chalcopyrite copper aluminum diselenide, mobile electrons by PBEsol on HSE06 bands => m*_DOS (all valleys, 300 K) 0.16 m_0, effective density of states N_eff at 300 K 0.16 ×10¹⁹ per cm³, modelled thermopower at 300 K for a carrier density of 1 × 10¹⁸ cm⁻³ -220 μV K⁻¹, modeled maximum power factor at 300 K 9.6 μW/(cm K²), electronic dielectric constant 6.50, static dielectric constant 8.4